DFT results

## Ca2HoSbO6 (R3, rhombohedral)
hybrid DFT (HSE06) results
remark: 4f levels left out
calculated direct band gap: 5.83 eV
calculated energy gap including spin-orbit interaction: 5.57 eV
calculated direct band gap with SOC: 5.82 eV

## RbTh2(PO4)3 (C2/c, monoclinic)
hybrid DFT (HSE06) results
calculated direct band gap: 7.00 eV
calculated energy gap including spin-orbit interaction: 7.01 eV
calculated direct band gap with SOC: 7.01 eV

## CaSc2S4 (Pnma, orthorhombic)
DFT (r2SCAN) results
calculated direct band gap: 1.65 eV

## CsKPuF6 (P-31c, trigonal)
hybrid DFT (HSE06) results
calculated direct band gap: 4.00 eV

## Ga4SnO8 (C2/m, monoclinic)
hybrid DFT (HSE06) results
calculated direct band gap: 4.09 eV
calculated energy gap including spin-orbit interaction: 4.05 eV

## In3AsTe3 (Cm, monoclinic)
GW (G₀W₀@HSE06) results
calculated direct band gap: 0.73 eV
Z factor at the valence band edge: 0.75
quasiparticle renormalization factor Z at the CBM: 0.78
calculated energy gap including spin-orbit interaction: 0.69 eV
calculated direct band gap with SOC: 0.69 eV

## Rb3K(TeO3)2 (P-3)
hybrid DFT (HSE06) results
calculated direct band gap: 5.01 eV

## Ba4BiInO8 (Cmmm, orthorhombic)
hybrid DFT (HSE06) results
calculated direct band gap: 2.88 eV
calculated energy gap including spin-orbit interaction: 2.68 eV
calculated direct band gap with SOC: 2.90 eV

## Rb2TeCl4F2 (C2/m, monoclinic)
hybrid DFT (HSE06) results
calculated direct band gap: 3.91 eV
calculated energy gap including spin-orbit interaction: 3.45 eV
calculated direct band gap with SOC: 3.73 eV

## K3Zn2FeF9 (C2/m)
hybrid DFT (HSE06) results
calculated direct band gap: 3.42 eV

## Lu6UO12 (R-3)
hybrid DFT (HSE06) results
calculated direct band gap: 3.65 eV

## NiAl2Cr3S8 (R3m, rhombohedral)
hybrid DFT (HSE06) results
calculated direct band gap: 1.77 eV